First-principles data

cubic cesium potassium antimonide, Te-on-Sb substitution, in the growth environment that most promotes this defect by r2SCAN+rVV10 with HSE06 band edges (remark: further charges may be stable) -> defect formation energy at mid-gap 0.25 eV
SrSnO3 in Cmcm, Sn on Sr's site, in the growth that favours it most by r2SCAN with HSE06 band edges -> defect formation energy at mid-gap 0.24 eV
3C-SiC in F-43m, interstitial Li, in the growth that favours it most by r2SCAN with HSE06 band edges -> defect formation energy at mid-gap 0.92 eV
zinc-blende Ge0.5Si0.5 in F-43m, No. 216, Ta-on-Si substitution, in the growth environment that most promotes this defect by r2SCAN with HSE06 band edges (remark: further charges may be stable) -> defect formation energy at mid-gap 4.97 eV